Compound	Symmetry	System	Functional	Remark	Result
Cu6AlSn	Pmm2	-	r2SCAN meta-GGA	-	mean Bader charge (Cu) -0.29 e; mean Bader charge (Al) 1.46 e; mean Bader charge (Sn) 0.29 e
alpha-SrTa2O6	-	-	r2SCAN meta-GGA	-	bulk over shear modulus 1.68; longitudinal sound speed 5.68 km/s; transverse sound speed 3.28 km/s; mean sound speed 3.64 km/s; Debye temperature 458 K; minimum lattice thermal conductivity 1.2 W/(m K)
LaVB4	P6/mmm	-	r2SCAN meta-GGA	-	electrons per atom (filled shells, La 5d) 2.2; band centre from the Fermi level (filled shells, La 5d) -2.98 eV; electrons per atom (filled shells, La 4f) 0.3; band centre from the Fermi level (filled shells, La 4f) -1.66 eV; electrons per atom (filled shells, V 3d) 3.8; band centre from the Fermi level (filled shells, V 3d) -3.04 eV
HgZn2Te2I2	P-4m2	-	r2SCAN+rVV10	-	net magnetic moment 0.00 μB/atom
rutile HfO2	No. 136	H_i center, in the growth limit that most favours this defect	r2SCAN with HSE06 band edges	-	formation energy with Fermi level at valence band top (charge +1) -1.82 eV; formation energy with Fermi level at valence band top (charge -1) 6.21 eV
Zr4FeNi	No. 97	Cu_Fe center, sublattice concentration 1/4	r2SCAN meta-GGA	-	substitution energy -0.49 eV
Hf6ScGaN	P3m1	-	PET-OMat-S (machine-learned potential)	-	shear modulus (Hill average) 56.02 GPa; Young's modulus (Hill average) 143.6 GPa; elastic constant C11 189.8 GPa; elastic constant C12 64.08 GPa; elastic constant C13 72.79 GPa; elastic constant C33 185.7 GPa
Sr2InGaO5	No. 36	300 K	r2SCAN meta-GGA	-	cubic forces at classical thermal displacements percent of harmonic 18; four phonon percent of heat carrying phonons scattering 8; tunnelling percent of conductivity 7
LaFeGe2	No. 2	-	r2SCAN meta-GGA	-	plasma frequency 1.97 eV; rms Fermi velocity 2.77 ×10⁵ m/s; resistivity times mean free path 38.4 ×10⁻¹⁶ Ω m²; lowest plasma frequency 1.54 eV; highest plasma frequency 2.20 eV; resistivity times mean free path along best axis 30.5 ×10⁻¹⁶ Ω m²
Ca2Ce3PuN6	No. 12	-	r2SCAN meta-GGA	-	states at Fermi level with spin-orbit coupling 0.87 per eV per atom
BaCuAl	No. 62	-	r2SCAN meta-GGA	-	permittivity at 633 nm (ε1) -3.7; permittivity at 633 nm (ε2) 14
LaCo2Si	Cmcm	-	r2SCAN meta-GGA	-	log moment slope with log volume 2.01; hydrostatic bulk modulus 103 GPa
alpha-BaSn(PO4)2	-	CB electrons	r2SCAN + SOC	-	Seebeck coefficient at 300 K (doping 1e+18 per cm³) -440 μV/K; Seebeck coefficient at 300 K (doping 1e+19 per cm³) -247 μV/K; Seebeck coefficient at 300 K (doping 1e+20 per cm³) -89 μV/K; Seebeck coefficient at 300 K (doping 1e+21 per cm³) -25 μV/K
V2Sn	No. 139	ε_biax = +2% in the (100) plane	PET-OMat-S (machine-learned potential)	-	lowest optical phonon at the zone centre (negative if imaginary) 161.5 cm⁻¹
SrZnBi2	I4/mmm	(103) surface, ending in half a plane of Bi over Sr	r2SCAN+rVV10	-	work function 3.31 eV
BaSm2ZnO5	No. 62	-	r2SCAN meta-GGA	-	mean electron effective mass 1.20 m_e
Ba3MoO6	C2/m	-	AM05	-	volume 16.8 Å³/atom
Sr6Ca2CuCo7O24	P1	-	HSE06 hybrid DFT	-	calculated band gap 0.00 eV
cubic BaNbO3(100)/cubic VN(100)	-	-	r2SCAN+rVV10	-	work of separation 2.88 J/m²; shortest distance across 2.09 Å; contact potential -1.29 eV
Ca2ZnP2	No. 36	CB electrons	r2SCAN + SOC	-	Seebeck coefficient at 600 K (doping 1e+18 per cm³) -512 μV/K; Seebeck coefficient at 600 K (doping 1e+19 per cm³) -317 μV/K; Seebeck coefficient at 600 K (doping 1e+20 per cm³) -144 μV/K; Seebeck coefficient at 600 K (doping 1e+21 per cm³) -71 μV/K
Rb2S2	P-62m	Cl on S's site, site 4h at 1/3 2/3 0.18, in the growth that favours it most	r2SCAN+rVV10 with HSE06 band edges	further charges may be stable	formation energy with Fermi level at valence band top (charge -1) 2.02 eV
ScHf4Zr4	No. 139	-	r2SCAN meta-GGA	-	unscreened plasma energy of free electrons 3.99 eV; least unscreened plasma energy over polarisations 3.84 eV; lowest plasmon 8.07 eV; plasmonic quality −ε1/ε2 at 633 nm 0.34; sunlight absorbed by an opaque piece 38 %; daylight through a 10 nm film 29 %
TaMoSi2C4	No. 156	-	PBEsol+DMFT	-	largest lasting moment of a d shell in the paramagnet 0.244 μB; largest instantaneous moment of a d shell 1.751 μB; mass enhancement of the quasiparticles 1.119
ordered KLi2As0.5Sb0.5	No. 25	-	r2SCAN meta-GGA	-	hole mass (harmonic mean over directions) 0.412 m_e
Ca11Fe2N10	Cm	-	HSE06 hybrid DFT	-	calculated least direct gap 1.60 eV
Cs3Ca2HgF9	No. 164	-	r2SCAN meta-GGA	-	mean Bader basin volume (Cs) 32.9 Å³; mean Bader basin volume (Ca) 11.4 Å³; mean Bader basin volume (Hg) 17.6 Å³; mean Bader basin volume (F) 15.7 Å³
Sr2CoZnO2Se2	No. 156	-1% uniaxial deformation along [11-20]	r2SCAN+rVV10	not the ground state	largest spin moment on one atom 2.329 μB; energy relative to the unstrained cell 0.538 meV/atom; uniaxial stress, positive in tension -0.858 GPa
Pd4PtAg4	No. 139	-1% uniaxial deformation along [001]	EAM (force field)	-	energy relative to the unstrained cell 0.349 meV/atom; uniaxial stress, positive in tension -0.715 GPa
α-quartz GeO2	P3121	Sb on Ge's site	r2SCAN with HSE06 band edges	-	transition level above valence band (+1/0) 3.81 eV; transition level below conduction band (+1/0) 1.66 eV; transition level above valence band (0/-1) 3.83 eV; transition level below conduction band (0/-1) 1.64 eV
Sm2MnTiO6	No. 14	-	r2SCAN+U	-	quadrupole coupling size (Ti) 7.94 MHz; highest NQR line (Ti) 1.59 MHz
KNdW2O8	No. 12	-	HSE06 hybrid DFT	4f moments left out	net magnetic moment 0.00 μB/atom
C40H32N2O4	P-1	-	HSE06 hybrid DFT	-	calculated least direct gap 4.88 eV; calculated band gap with spin-orbit coupling 4.80 eV